According to r2SCAN, Co7Zn4Si [Immm, orthorhombic] has a net magnetic moment of 0.00 μB per formula unit. At the WC level, Co10NiPtAl4 [Imm2] (remark: another spin order may be lower) shows a net magnetic moment of 12.89 μB per formula unit. According to LDA, cubic perovskite AgNiF3 [Pm-3m] has a net magnetic moment of 0.00 μB per formula unit. At the r2SCAN level, Ca2IrO4 [P-62m, hexagonal] shows a net magnetic moment of 0.33 μB per formula unit.